Computed values

NbO<sub>2</sub>F (R3) by DFT (r2SCAN) → net moment per formula unit 0.00 μB
Ba2CrO3F (P4/nmm) by DFT (r2SCAN) (remark: other calculations of this phase find no net moment) → net moment per formula unit 3.00 μB
TiCo<sub>2</sub>Ga (Fm-3m) by HSE12s (remark: doubtful) → net moment per formula unit 2.70 μB
L12 TiCo<sub>3</sub> by OFR2 → net moment per formula unit 2.71 μB
V<sub>2</sub>SnPtS<sub>7</sub>Te (Cm) by hybrid DFT (HSE06) (remark: another spin order may be lower) → net moment per formula unit 2.89 μB
Sr<sub>3</sub>LaMn<sub>2</sub>Ti<sub>2</sub>O<sub>12</sub> (P1) by r2SCAN+U → net moment per formula unit 0.00 μB
Pb<sub>3</sub>SnTe<sub>4</sub> (Pm-3m) by r2SCAN+rVV10 → net moment per formula unit 0.00 μB
Ba<sub>7</sub>Bi<sub>2</sub>V<sub>6</sub>O<sub>25</sub> (P1) by DFT (r2SCAN) → net moment per formula unit 0.00 μB
GaReO<sub>4</sub> (C2/m) by hybrid DFT (HSE06) → net moment per formula unit 0.00 μB
Co5Ni3 (I-4m2) by DFT (r2SCAN) → net moment per formula unit 11.24 μB
Sc<sub>2</sub>Si<sub>2</sub>O<sub>7</sub> (P4<sub>3</sub>2<sub>1</sub>2) by r2SCAN+rVV10 → net moment per formula unit 0.00 μB
SnPo (Fm-3m) by r2SCAN+rVV10 → net moment per formula unit 0.00 μB
BaScCoO<sub>6</sub> (P312) by DFT (r2SCAN) (remark: another spin order may be lower) → net moment per formula unit 4.00 μB
K2PtCl6-type Rb<sub>2</sub>MoBr<sub>6</sub> by rVV10+U → net moment per formula unit 2.00 μB
Fe<sub>2</sub>O<sub>3</sub>(OH) (Pmc2<sub>1</sub>) by r2SCAN+rVV10 → net moment per formula unit 1.00 μB
PtBiSb (P2<sub>1</sub>3) by DFT (r2SCAN) → net moment per formula unit 0.00 μB